Compound  Case  Method  Formation energy without structural relaxation [eV]  Δμ$_{tot}$ [μB]
brannerite-type V$_2$ZnO$_6$  neutral point defect Vac$_\text{O}$, 4i site at (0.35, 0, 0.89), O-rich conditions  r2SCAN  5.01  0.0